1. Ge2 Hf1 Nb1 (P4/mmm, No. 123): PBEsol volume of the unit cell 73.64 Å³, number of formula units Z 1, volume per atom 18.41 Å³
2. Mn1 O6 Sn2 Zn1 (R3, No. 146): PET-OMat-S (machine-learned potential) unit cell volume (hexagonal axes) 368.0 Å³, number of atoms in the cell 30, volume per atom 12.27 Å³
3. Cl1 F6 Na1 (R-3, No. 148): r²SCAN unit cell volume (hexagonal axes, Z = 3) 293.8 Å³
4. Mn1 Se1 Te1 (P3m1, No. 156): r2SCAN+rVV10 volume of the conventional unit cell (3 atoms) 70.29 Å³